Calculated properties

* Sc6Ni8Ir8Si7 (space group Fm-3m): DFT-r2SCAN magnetic moment per atom 0.0 μ_B/atom
* CrVO4 (space group C2/m): DFT-r2SCAN magnetic moment per atom 0.5 μ_B/atom
* LiCdSb (space group P6_3/mmc): DFT-r2SCAN magnetic moment per atom 0.0 μ_B/atom
* RbCeCuSe3 (space group Cmcm): r2SCAN+rVV10 magnetic moment per atom 0.0 μ_B/atom
* Zn2NiIrO6 (space group P2_1/c): r2SCAN+U magnetic moment per atom 0.0 μ_B/atom
* Cr5RuRh6 (space group Immm): DFT-r2SCAN magnetic moment per atom 0.0 μ_B/atom
* TiTa3S8 (space group P2/m): vdW-DF-cx magnetic moment per atom 0.0 μ_B/atom
* FeAsO4 (space group I41md): DFT-HSE06 (remark: doubtful: the run may have ended in a false, metastable or unconverged electronic or spin state) magnetic moment per atom 0.2 μ_B/atom